Calculated properties

Q: What does HSE06 give for SrSi4O9 [C2]?
A: The density ρ is 3.733 g/cc, the average distance from each atom to its closest neighbor is 1.698 angstrom, the length of lattice vector a is 6.989 angstrom, the b-axis lattice constant is 11.02 angstrom, the lattice parameter c is 4.369 angstrom and the angle between the a and c axes of the conventional cell is 114.6 °.

Task: estimate the r2SCAN+rVV10 result for CsLi2YI6 [P1].
Answer: average atomic basin volume of cesium from Bader analysis 41.3 Å3, average atomic basin volume of lithium from Bader analysis 4.3 Å3, average atomic basin volume of yttrium from Bader analysis 16.1 Å3 and average atomic basin volume of iodine from Bader analysis 55.5 Å3

Q: What does r²SCAN give for the (100) surface of L10 PtNi (a half-occupied layer of Ni termination above Pt)?
A: The surface energy is 2.2 J m⁻².

Q: What does r2SCAN0 give for In5Al2Sb3As4 [R3m]?
A: The calculated Eg (direct) is 0.812 eV.

Q: What does r²SCAN give for YMo6Se8 [R-3]?
A: The Vzz(Y) is -8.55 ×10²¹ V/m², the EFG asymmetry (Y) is 0.00, the Vzz(Mo) is -3.19 ×10²¹ V/m², the EFG asymmetry (Mo) is 0.98, the modulus of the molybdenum nuclear quadrupole coupling e²Qq/h is 1.70 MHz and the frequency of the uppermost Mo NQR line is 0.450 MHz.

Task: estimate the r²SCAN result for ZnRuSc2 [P4/mmm].
Answer: electron occupation of the 3d subshell per scandium atom 1.9, Sc 3d-band center vs. EF (occupied states) -1.81 eV, electron occupation of the 4d subshell per ruthenium atom 7.5, Ru 4d-band center vs. EF (occupied states) -2.05 eV, electron occupation of the 3d subshell per zinc atom 9.9 and Zn 3d-band center vs. EF (occupied states) -7.25 eV

Task: estimate the r²SCAN result for Ga4PdRhSc2 [Amm2].
Answer: optical reflectivity R at 450 nm 48 %, optical reflectivity R at 550 nm 46 %, optical reflectivity R at 633 nm 53 % and optical reflectivity R at 650 nm 54 %

In experiments on InAs (F-43m), the surface ionisation energy is 5.42 eV.
Q: What does HSE06 give for the (001) surface of InAs [P4_2/mnm] (6.5 Å thick)?
A: The surface ionization potential is 5.2 eV.